First-principles data

At the r²SCAN, for the best-conducting or the mean polarisation level, Zr$_{4}$SiC$_{3}$ (space group Cmcm) (remark: above a zero of ε1 at 0.75 eV that is too damped to count) shows a first plasmon energy E$_{p}$ (best-conducting or mean polarisation) of 19.40 eV.